Task: estimate the r²SCAN+U result for CaMg30TiO32 (P4/mmm).
Answer: nearest-neighbour bond length d(Mg–O) 2.01 Å, nearest-neighbour bond length d(Ti–O) 2.07 Å and nearest-neighbour bond length d(Ca–O) 2.18 Å